Computed values

With r2SCAN+rVV10, we obtain for tetragonal LiPb$_{2}$Se$_{6}$ (I4/mcm, #140) a unit-cell volume (36 atoms) of 896.0 Å³.
Calculations on orthorhombic Ti$_{2}$RuSi$_{2}$ (Immm, #71) with LDA yield a unit cell volume of 141.9 Å³ and a number of formula units Z of 2.
Calculations on CoAg (P3m1) with SevenNet-l3i5 (machine-learned potential) yield a unit-cell volume (4 atoms) of 57.64 Å³.
With rigid-ion Morse (force field), we obtain for Ba2ZrTiO6 (Fm-3m) a unit-cell volume of 548.4 Å³, a number of formula units Z of 4 and a volume per atom of 13.71 Å³.